InMg₂AgTe₄ in #121 by PBEsol, with HSE06's band energies => electron weighted mobility μw (mobility × DOS mass^(3/2)) 46 cm² V⁻¹ s⁻¹, c-axis electron mobility (tetragonal, trigonal or hexagonal) 600 cm² V⁻¹ s⁻¹